compound; symmetry; system; functional; remark; result
Pd3PtB; Immm; -; DFT-r2SCAN; -; "energy above hull 0.0 meV/atom; cohesive energy 5.07 eV/atom; states at Fermi level 0.31 per eV per atom; unenhanced Sommerfeld coefficient 3.65 mJ/(mol K²); density 12.66 g/cm³; formation energy with spin-orbit coupling -0.228 eV/atom"
MgGeN2; I-42d; -; DFT-r2SCAN; -; "mean linear thermal expansion coefficient at 300 K 3.839 10⁻⁶/K; mean Grüneisen parameter at 300 K 0.765; heat capacity at constant pressure at 300 K 68.24 J/(mol K); entropy at 298.15 K 56.36 J/(mol K)"
Zn5Ag5La2; Pmmm; -; DFT-r2SCAN; -; "energy above hull 23 meV/atom; cohesive energy 2.72 eV/atom; states at Fermi level 0.51 per eV per atom; unenhanced Sommerfeld coefficient 14.4 mJ/(mol K²); density 8.10 g/cm³"
TiAu2Ga; P4/mmm; -; PBEsol+DMFT; -; electronic heat capacity coefficient γ 12.976 mJ/(mol K²)
NiLu2S4; Fd-3m; -; PBEsol+DMFT; not the ground state; electronic heat capacity coefficient γ 62.328 mJ/(mol K²)
Cu3K5O4; P-1; -; r2SCAN+U, harmonic, at constant volume; -; harmonic heat capacity at 298 K by r2SCAN+U 265 J/(mol K)
Sr3Pd2Al4; C2/m; -; DFT-r2SCAN; -; "energy above hull 76 meV/atom; cohesive energy 3.62 eV/atom; states at Fermi level 0.55 per eV per atom; unenhanced Sommerfeld coefficient 11.70 mJ/(mol K²); density 4.22 g/cm³"
BaLaPd4; F-43m; -; DFT-r2SCAN; -; "energy above hull 63 meV/atom; cohesive energy 4.42 eV/atom; states at Fermi level 0.63 per eV per atom; unenhanced Sommerfeld coefficient 8.88 mJ/(mol K²); density 9.43 g/cm³"
Cu10Sn3:Pt,Bi (10 Pt_Cu per 20 Cu sites, 1 Bi_Sn per 6 Sn sites); -; -; DFT-r2SCAN; it fails the test of stability; "volume change on forming from the elements -8.04 %; heat of formation -0.2381 eV/atom; energy above competing phases 0.1282 eV/atom"
Rh2SrBaO6; P3m1; +3.6% biaxial strain in the (0001) plane, other dimensions held; PBEsol+DMFT; -; electronic heat capacity coefficient γ 23.10 mJ/(mol K²)
NbV2C2; R-3m; -; PBEsol+DMFT; -; electronic heat capacity coefficient γ 7.530 mJ/(mol K²)
amorphous Co62B33W5; -; -; DFT-r2SCAN; a learned potential made the glass; "vibrational entropy at 300 K 2.66 k_B per atom; zero-point energy 57.8 meV/atom"
GaNi5Y12; Immm; -; DFT-r2SCAN; -; "energy above hull 6 meV/atom; cohesive energy 4.50 eV/atom; states at Fermi level 0.92 per eV per atom; unenhanced Sommerfeld coefficient 38.9 mJ/(mol K²); density 5.41 g/cm³"
In2PtRhBa; P4/nmm; -; DFT-r2SCAN; -; "energy above hull 27 meV/atom; cohesive energy 4.27 eV/atom; states at Fermi level 0.45 per eV per atom; unenhanced Sommerfeld coefficient 5.30 mJ/(mol K²); density 9.21 g/cm³; formation energy with spin-orbit coupling -0.660 eV/atom"
Ga2Co2Ba; Fddd; -; DFT-r2SCAN; -; "energy above hull 248 meV/atom; cohesive energy 3.53 eV/atom; states at Fermi level 0.20 per eV per atom; unenhanced Sommerfeld coefficient 2.30 mJ/(mol K²); density 6.51 g/cm³"
BaGa4AmO8; Imm2; -; DFT-r2SCAN; -; "energy above hull 50 meV/atom; cohesive energy 5.14 eV/atom; states at Fermi level 0.24 per eV per atom; unenhanced Sommerfeld coefficient 8.0 mJ/(mol K²); density 6.37 g/cm³; formation energy with spin-orbit coupling -2.393 eV/atom"